Computed values

[r2SCAN+rVV10] Sb2O3 (Fd-3m): field gradient Vzz (Sb) = -38.8 ×10²¹ V/m², field gradient's asymmetry (Sb) = 0.00, quadrupole coupling size (Sb) = 509 MHz, highest NQR line (Sb) = 153 MHz, field gradient Vzz (O) = 9.92 ×10²¹ V/m², field gradient's asymmetry (O) = 0.73
[r2SCAN+rVV10] C6H2O2Br4 (P21/c): field gradient Vzz (H) = 3.66 ×10²¹ V/m², field gradient's asymmetry (H) = 0.15, quadrupole coupling size (H) = 0.253 MHz, highest NQR line (H) = 0.199 MHz, field gradient Vzz (O) = 15.8 ×10²¹ V/m², field gradient's asymmetry (O) = 0.81
[r2SCAN+rVV10] Cs2PbCu2Cl6 (C2/m, #12): field gradient Vzz (Cu) = 11.5 ×10²¹ V/m², field gradient's asymmetry (Cu) = 0.01, quadrupole coupling size (Cu) = 61.2 MHz, highest NQR line (Cu) = 30.6 MHz
[DFT (r2SCAN)] ScB2C2 (Pbam): field gradient Vzz (Sc) = 1.28 ×10²¹ V/m², field gradient's asymmetry (Sc) = 0.88, quadrupole coupling size (Sc) = 6.80 MHz, highest NQR line (Sc) = 1.34 MHz
[r2SCAN+rVV10] C6O2F4 (P21/c): field gradient Vzz (O) = -18.6 ×10²¹ V/m², field gradient's asymmetry (O) = 0.29, quadrupole coupling size (O) = 11.5 MHz, highest NQR line (O) = 3.39 MHz
[DFT (r2SCAN)] SrRhPdGa2 (I-4m2, #119): field gradient Vzz (Pd) = 3.08 ×10²¹ V/m², field gradient's asymmetry (Pd) = 0.00, quadrupole coupling size (Pd) = 49.2 MHz, highest NQR line (Pd) = 14.8 MHz, field gradient Vzz (Ga) = -2.27 ×10²¹ V/m², field gradient's asymmetry (Ga) = 0.18
[DFT (r2SCAN)] YPdAl (Pbcm, #57): field gradient Vzz (Al) = -1.47 ×10²¹ V/m², field gradient's asymmetry (Al) = 0.27, quadrupole coupling size (Al) = 5.20 MHz, highest NQR line (Al) = 1.54 MHz
[DFT (r2SCAN)] MgTiWO6 (P-31c, #163): field gradient Vzz (Mg) = 0.108 ×10²¹ V/m², field gradient's asymmetry (Mg) = 0.00, quadrupole coupling size (Mg) = 0.522 MHz, highest NQR line (Mg) = 0.157 MHz, field gradient Vzz (Ti) = 1.07 ×10²¹ V/m², field gradient's asymmetry (Ti) = 0.00
[DFT (r2SCAN)] La2Ni4Al5 (Fmmm, #69): field gradient Vzz (La) = 9.43 ×10²¹ V/m², field gradient's asymmetry (La) = 0.18, quadrupole coupling size (La) = 47.0 MHz, highest NQR line (La) = 10.0 MHz, field gradient Vzz (Ni) = -1.16 ×10²¹ V/m², field gradient's asymmetry (Ni) = 0.04
[DFT (r2SCAN)] MgGa3Al (Cmce): field gradient Vzz (Mg) = -0.76 ×10²¹ V/m², field gradient's asymmetry (Mg) = 0.05, quadrupole coupling size (Mg) = 3.65 MHz, highest NQR line (Mg) = 1.09 MHz, field gradient Vzz (Al) = -2.05 ×10²¹ V/m², field gradient's asymmetry (Al) = 0.06
[r2SCAN+rVV10] La2AgAlTe5 (Cmc2_1, #36): field gradient Vzz (Ag) = 2.75 ×10²¹ V/m², field gradient's asymmetry (Ag) = 0.37, field gradient Vzz (Al) = -0.75 ×10²¹ V/m², field gradient's asymmetry (Al) = 0.85, quadrupole coupling size (Al) = 2.64 MHz, highest NQR line (Al) = 0.717 MHz
[r2SCAN+rVV10] K6RaBr8 (Fm-3m, #225): field gradient Vzz (K) = 0.143 ×10²¹ V/m², field gradient's asymmetry (K) = 0.92, quadrupole coupling size (K) = 0.208 MHz, highest NQR line (K) = 0.118 MHz, field gradient Vzz (Ra) = 0.00 ×10²¹ V/m²
[r2SCAN+rVV10] Ba2GaBiAs (P21/m): field gradient Vzz (Ga) = -7.56 ×10²¹ V/m², field gradient's asymmetry (Ga) = 0.18, quadrupole coupling size (Ga) = 31.3 MHz, highest NQR line (Ga) = 15.7 MHz, field gradient Vzz (Bi) = 48.2 ×10²¹ V/m², field gradient's asymmetry (Bi) = 0.94
[r2SCAN+rVV10] PdP4F12 (I-43m): field gradient Vzz (Pd) = 0.00 ×10²¹ V/m², field gradient Vzz (P) = -13.1 ×10²¹ V/m², field gradient's asymmetry (P) = 0.00, field gradient Vzz (F) = 16.2 ×10²¹ V/m², field gradient's asymmetry (F) = 0.06
[r2SCAN+rVV10] TaWTeSe3 (Pm, #6): field gradient Vzz (Te) = -19.5 ×10²¹ V/m², field gradient's asymmetry (Te) = 0.73
[DFT (r2SCAN)] K2Sn(SO4)2 (R-3m, #166): field gradient Vzz (K) = -0.70 ×10²¹ V/m², field gradient's asymmetry (K) = 0.00, quadrupole coupling size (K) = 1.02 MHz, highest NQR line (K) = 0.508 MHz, field gradient Vzz (Sn) = -6.15 ×10²¹ V/m², field gradient's asymmetry (Sn) = 0.00
[DFT (r2SCAN)] V3C (Pnma, #62): field gradient Vzz (C) = -0.70 ×10²¹ V/m², field gradient's asymmetry (C) = 0.31
[DFT (r2SCAN)] Ti2MoMn (P4/mmm, #123): field gradient Vzz (Ti) = 0.57 ×10²¹ V/m², field gradient's asymmetry (Ti) = 0.00, quadrupole coupling size (Ti) = 3.40 MHz, highest NQR line (Ti) = 0.728 MHz, field gradient Vzz (Mo) = 2.93 ×10²¹ V/m², field gradient's asymmetry (Mo) = 0.00
[DFT (r2SCAN)] CuAu6Sb (P4/mmm, #123): field gradient Vzz (Cu) = 0.10 ×10²¹ V/m², field gradient's asymmetry (Cu) = 0.00, quadrupole coupling size (Cu) = 0.521 MHz, highest NQR line (Cu) = 0.260 MHz, field gradient Vzz (Sb) = 13.7 ×10²¹ V/m², field gradient's asymmetry (Sb) = 0.00